Within PET-OMat-S (machine-learned potential), HfPdCu (space group I4mm) is found to have a bulk modulus of 148 GPa.

CuZn3InS5 (space group C2221) was studied in r²SCAN, where its bulk modulus equals 77 GPa.

Within r²SCAN, CsGaTe2 (space group P-1) is found to have a bulk modulus of 11 GPa.

Sc8CO3S3 (space group R-3m) was studied in r²SCAN, where its bulk modulus equals 125 GPa.